First-principles data

Within rev-vdW-DF2, SiSe (space group Cmc21) is found to have a magnetic moment of 0.00 μB/formula unit. Within GGA-PBEsol, the copper manganese oxide Cu4Mn3O8 (space group P2/m) is found to have a net moment per formula unit of 7.22 μB. Within r²SCAN, the magnesium chromium manganese oxide Mg2Cr2MnO8 (space group Pmn21) (remark: another spin order may be lower) is found to have a total spin moment per formula unit of 6.99 μB. Within r²SCAN, intermetallic Sc5Mg3 (space group Cmmm) is found to have a net moment m per formula unit of 0.00 μB. B2 C4 La1 (space group Pmma) was studied in r²SCAN, where its net magnetic moment equals 0.00 μB/formula unit. Within r²SCAN, intermetallic Mg2PdPt (space group P4/mmm) is found to have a total spin moment of 0.00 μB/formula unit. Within GGA-PBE, intermetallic SrPd3 (space group Pm-3m) is found to have a magnetic moment of 0.00 μB per formula unit. Within WC, the strontium chromium tantalum oxide Sr2CrTaO6 (space group I4/m) (remark: not the ground state) is found to have a net moment of 3.0 μB/formula unit. the sodium hafnium phosphide NaHf3P4 (space group R-3m) was studied in r²SCAN, where its total spin moment per formula unit equals 0.00 μB. Within r2SCAN+rVV10, I4 Mo1 O1 Tl1 (space group C2) (remark: not the ground state) is found to have a total magnetic moment per formula unit of 1.00 μB. Within HSE06, the ruthenium iodide RuI3 (space group P-31m) (remark: another spin order may be lower) is found to have a magnetic moment of 1.0 μB per formula unit. the titanium vanadium silver oxide Ti4V2Ag3O13 (space group C2/m) was studied in PBE+U (remark: another spin order may be lower), where its magnetic moment equals 2.99 μB/formula unit. Within r²SCAN, the potassium sodium copper fluoride KNa2CuF8 (space group P-1) is found to have a magnetic moment per formula unit of 0.00 μB. LaCeN2 (space group R-3m) was studied in r²SCAN, where its net magnetic moment equals 0.00 μB/formula unit. Within r2SCANh, Magnéli phase Ti4O7 (remark: in its own antiferromagnetic order) is found to have a total spin moment per formula unit of 0.00 μB. Within HSE06, Se2 Si1 (space group I-42d) is found to have a net magnetic moment of 0.00 μB/formula unit. Within r²SCAN, the potassium silver fluoride KAgF2 (space group R-3m) is found to have a magnetic moment of 0.00 μB per formula unit. intermetallic Ti2TaCo6Al3 (space group Pmm2) was studied in GGA-PBEsol, where its total magnetic moment equals 0.40 μB/formula unit. intermetallic LiIrAl2 (space group Fm-3m) was studied in r²SCAN, where its total spin moment equals 0.00 μB per formula unit. Within TASK, BaOsRuO6 (space group P312) is found to have a net moment m per formula unit of 0.05 μB. Within r2SCAN+U, Cd3Ni3Sb4O16 (space group P21/c) (remark: the magnetic order is undecided) is found to have a net moment m per formula unit of 2.00 μB. Within r2SCAN+rVV10, the nickel ruthenium zinc antimonide NiRu8Zn7Sb8 (space group Fm-3m) is found to have a magnetic moment of 0.00 μB per formula unit. Within LDA, isoferroplatinum (Pt3Fe) (remark: not the ground state) is found to have a total spin moment of 4.03 μB per formula unit. the lanthanum gold sulfide LaAuS (space group Pnma) was studied in r2SCAN+rVV10, where its total spin moment equals 0.00 μB per formula unit. lorandite (TlAsS2) was studied in r2SCAN+rVV10, where its total spin moment equals 0.00 μB per formula unit. TlCu3Se2 (space group C2/m) was studied in r²SCAN, where its magnetic moment equals 0.00 μB per formula unit. the lithium silver titanium oxide LiAgTiO3 (space group R3c) was studied in HSE06, where its net magnetic moment equals 0.00 μB per formula unit. intermetallic Cr4FeAl5 (space group P4/mmm) was studied in r²SCAN (remark: another spin order may be lower), where its total spin moment equals 13.32 μB/formula unit. Within r2SCANh, Na8TiSb4 (space group Fd-3m) is found to have a total spin moment of 0.00 μB/formula unit. Within r2SCANh, Ca7 O48 Pd8 Sc1 Te8 (space group P1) (remark: the magnetic order is undecided) is found to have a magnetic moment per formula unit of 1.00 μB. TiTaMg2 (space group P4/mmm) was studied in r²SCAN (remark: another spin order may be lower), where its magnetic moment equals 1.11 μB/formula unit. Within r2SCAN+rVV10, the molybdenum iridium oxide Mo2IrO6 (space group P-3m1) (remark: not the ground state) is found to have a total magnetic moment per formula unit of 3.95 μB.